Bi₂Sb₂S₃Te₃ (No. 8); r2SCAN+D3(BJ); conventional cell volume: 584.4 Å³; number of atoms in the cell: 20